Simulation summary

| compound | theory | valence offset (film less substrate) [eV] | conduction offset (film less substrate) [eV] |
|---|---|---|---|
| cubic boron phosphide (100) covered by rhombohedral AgScO₂(01-12) | r2SCAN+rVV10 with HSE06 band edges | -2.33 | -0.755 |